Simulation summary

According to r2SCAN+SOC, MoFeNi14 (space group P4/mmm) has a mL(Mo) with spins along the a direction of 0.004 Bohr magnetons. According to r²SCAN, CuInGa2 (space group Cmcm) has an electric field gradient Vzz at Cu of -1.30 ×10²¹ V/m², a η of the EFG at Cu of 0.88, an absolute value of the nuclear quadrupole coupling constant of copper of 6.92 MHz, a highest pure quadrupole resonance frequency of copper of 3.88 MHz, an electric field gradient Vzz at In of 9.18 ×10²¹ V/m² and a η of the EFG at In of 0.94. According to HSE, ZnLa2O4 (space group Pnma) has an electronic dielectric constant of 3.57, a RI of 1.89, a refractive index anisotropy (Δn) of 0.029, a normal-incidence reflectance below the band gap of 0.095 and a clamped-ion polarisability of 13.3 Å³ per formula unit. According to r²SCAN, Mo3Tb2Si4 (space group P2_1/c) has an average interband contribution to Im(ε) in the 800–2500 nm range of 34. At the r2SCAN+rVV10 shifted to the HSE06 gap level, NaLiPuCl5 (space group C2/c) shows a direct absorption onset at α = 1 μm⁻¹ of 3.55 eV, a calculated absorption onset relative to the band gap of 0.04 eV, a direct absorption onset at α = 10 μm⁻¹ of 6.19 eV, an absorption coefficient at 589 nm from direct transitions of 0.00 per μm and an ideal PCE at 0.5 μm absorber thickness (direct transitions only) of 0.7 %. According to r²SCAN, Sr2Ir4ZnSn3 (space group P-4m2) has a DOS at the Fermi level (SOC included) of 0.40 per eV per atom. According to r2SCAN+SOC, electrons in TiGeTe6 (space group C2/m) (remark: The undoped crystal's own electrons and holes change the coefficient by 10 μV/K or more up to 10¹⁹ per cm³ at 600 K and up to 10²⁰ at 900 K, and the second set's often at heavier doping and lower temperature too. Those values hang on the gap, and on giving electrons and holes the same relaxation time. r2SCAN usually makes a gap too narrow. HSE06 gives these bands a gap of 0.48 eV) has a thermopower S with 1e+18 carriers/cm³ at 900 K of -17 μV/K, a thermopower S with 1e+19 carriers/cm³ at 900 K of -66 μV/K, a thermopower S with 1e+20 carriers/cm³ at 900 K of -217 μV/K and a thermopower S with 1e+21 carriers/cm³ at 900 K of -80 μV/K. According to r²SCAN, O 1s in Ruddlesden-Popper strontium orthotitanate (reference: IrO2, in space group 136) has a core-level binding energy referenced to the VBM of 527.58 eV, a core-level shift of -2.42 eV, an initial-state core-level shift of -3.70 eV and a final-state contribution to the core-level shift of 1.29 eV. According to r2SCAN+rVV10, C15H18N4 (space group P-1) has a mean Bader effective charge QB of C of 0.29 e, a mean Bader effective charge QB of H of 0.05 e and a mean Bader effective charge QB of N of -1.28 e. At the rev-vdW-DF2 level, IrBe2 (space group I4/mmm) shows a total magnetic moment per atom of 0.00 Bohr magnetons per atom. According to r²SCAN, NbMg3O5 (space group P1) has a density of 4.39 g/cm3, an energy relative to competing phases of 38 meV/atom and an energy of cohesion of 5.77 eV/atom. According to r2SCAN+U, ZrTiVO6 (space group Pca21) has a density of 5.09 g/cm3 and an energy relative to competing phases of 7 meV/atom.